HSEsol predicts that Ga₂AlAsSe₃ in No. 1 has a cell volume V (Z = 1) of 163.9 Å³ and a volume per atom of 23.42 Å³. MACE-MPA-0 (machine-learned potential) predicts that Ti2GeO6 in C222 has a cell volume V (18 atoms) of 345.2 Å³. PET-OMAD-S (machine-learned potential) gives Sn₂Hf₃Ge₅ in No. 160 a cell volume V (hexagonal axes, Z = 3) of 834.3 Å³ and a volume per atom of 27.81 Å³. GGA-PBE gives Pd₃Cd₄ in No. 12 a cell volume V of 295.7 Å³ and a number of atoms in the cell of 14. PET-MAD-S 1.6 (machine-learned potential) gives GeSi₂N₄ in No. 11 a cell volume V (Z = 2) of 153.9 Å³. PET-OMAD-S+D3(BJ) (machine-learned potential) predicts that C₁₂Cl₈N₄S₂ in No. 12 has a cell volume V (52 atoms) of 830.0 Å³. r²SCAN predicts that MgSnSi₂O₆ in No. 15 has a cell volume V of 528.0 Å³, a number of formula units Z of 4 and a volume per atom of 13.20 Å³. GGA-PBEsol predicts that Mg₂Zn₄Se₄STe in No. 8 has a cell volume V of 575.2 Å³, a number of atoms in the cell of 24 and a volume per atom of 23.97 Å³. r²SCAN gives LaPd₂Ga₃ in No. 191 a cell volume V of 110.0 Å³ and a number of formula units Z of 1. HSE06+D3(BJ) predicts that Al₄S₄TeSe in No. 8 has a cell volume V (20 atoms) of 420.1 Å³ and a volume per atom of 21.01 Å³. r²SCAN predicts that GdB3O6 in P21 has a cell volume V of 170.0 Å³, a number of atoms in the cell of 20 and a volume per atom of 8.500 Å³. r2SCAN+rVV10 gives BiIrS₃ in No. 62 a cell volume V (Z = 4) of 400.0 Å³ and a volume per atom of 20.00 Å³.